r2SCAN+U gives the gadolinium plutonium oxide Gd₆PuO₁₂ (R-3) an enthalpy of formation of -3.64 eV/atom.

DFT (r2SCAN) gives the Sc-Pt-Ag compound Sc₆PtAg₅ (Immm) an enthalpy of formation of -0.46 eV/atom.

DFT (r2SCAN) gives HfRhBi (F-43m) an enthalpy of formation of -0.74 eV/atom.

DFT (r2SCAN) predicts that the Ba-Mg-Ni compound BaMg₂Ni₉ (R-3m) has an enthalpy of formation of 0.01 eV/atom.

DFT (r2SCAN) gives the Fr-K-Au compound FrKAu₂ (Amm2) an enthalpy of formation of -0.30 eV/atom.

DFT-LDA predicts that the magnesium mercury zinc selenide MgHg₂ZnSe₄ (I-42m) has an enthalpy of formation of -0.56 eV/atom.

DFT (r2SCAN) predicts that the Zn-In compound Zn₁₁In₃ (Immm) has an enthalpy of formation of 0.09 eV/atom.

DFT (r2SCAN) gives K₂Se₂O₇ (C2/c) an enthalpy of formation of -1.21 eV/atom.